{"compound": "cubic Ca1 F2", "space_group": "Fm-3m", "system": "+4.5% (001) biaxial strain", "method": "GGA-PBEsol", "min. optical phonon freq. at Γ (imag. as negative) [cm⁻¹]": 204.4}